First-principles data

Compound & Space group & Method & Remark & Result \\
\hline
Ag3CdGa2Te6 & Pm & r²SCAN & - & volume of the unit cell 378.6 Å³; number of formula units Z 1 \\
V3Pd21In8 & Fm-3m & r²SCAN & - & volume of the unit cell 4099 Å³; number of atoms in the cell 256; volume per atom 16.01 Å³ \\
LaCo2Ge2 & I4/mmm & HSE12s+SOC & - & volume of the unit cell 168.5 Å³; number of formula units Z 2 \\
TaWCo6 & P4/mmm & LDA & doubtful & volume of the unit cell (Z = 1) 88.67 Å³; volume per atom 11.08 Å³ \\
GeSnSeTe & Cm & PBEsol & - & volume of the unit cell (16 atoms) 421.5 Å³; volume per atom 26.34 Å³ \\
Mn2Ni4Zn3 & C2/m & MACE-MPA-0 (machine-learned potential) & - & volume of the unit cell (18 atoms) 222.0 Å³ \\
Ti4NbS5 & P-6m2 & r²SCAN & - & volume of the unit cell (10 atoms) 150.0 Å³ \\
YNiSi & P-6m2 & r²SCAN & - & volume of the unit cell 54.57 Å³; number of atoms in the cell 3 \\
YTa3S6 & P6322 & HSE06 & - & volume of the unit cell (Z = 2) 396.4 Å³; volume per atom 19.82 Å³ \\
rock-salt MgSe & Fm-3m & rSCAN & - & volume of the unit cell (Z = 4) 162.7 Å³; volume per atom 20.34 Å³ \\
KCN & R3m & r²SCAN & - & volume of the unit cell (hexagonal axes, 9 atoms) 173.6 Å³ \\
MnCoNi2 & Pmmm & PBEsol & - & volume of the unit cell (4 atoms) 42.61 Å³ \\
Mg2IrGe2 & P4/mbm & r²SCAN & - & volume of the unit cell (Z = 2) 170.5 Å³ \\
ScGeSbTe4 & R3m & rVV10 & - & volume of the unit cell (hexagonal axes) 659.9 Å³; number of atoms in the cell 21 \\
LiAgGa2S4 & Fmm2 & PBEsol & - & volume of the unit cell 655.7 Å³; number of formula units Z 4 \\
PbCuAsO4 & P-1 & r²SCAN & - & volume of the unit cell (14 atoms) 214.8 Å³; volume per atom 15.34 Å³ \\
Sc2TiSe4 & Cmmm & PET-OMat-S (machine-learned potential) & - & volume of the unit cell (Z = 2) 312.3 Å³ \\
RaYAgSe3 & Cmcm & r2SCAN+rVV10 & - & volume of the unit cell 662.2 Å³; number of formula units Z 4; volume per atom 27.59 Å³ \\
NiPt8Ga2 & C2/m & r²SCAN & - & volume of the unit cell 325.4 Å³; number of atoms in the cell 22 \\
wurtzite BeTe & - & PET-OMAD-S (machine-learned potential) & - & volume of the unit cell 88.50 Å³; number of formula units Z 2; volume per atom 22.12 Å³ \\
TaRu & P4/mmm & PET-OMat-S (machine-learned potential) & - & volume of the unit cell (Z = 1) 31.99 Å³ \\
Cs3PO4 & Cc & PBE & - & volume of the unit cell 750.4 Å³; number of formula units Z 4 \\
Zr6Sn2C5 & P-3m1 & r²SCAN & - & volume of the unit cell 203.3 Å³; number of atoms in the cell 13 \\
Na2HfSeO6 & R-3 & HSE06 & - & volume of the unit cell (hexagonal axes, 30 atoms) 325.7 Å³ \\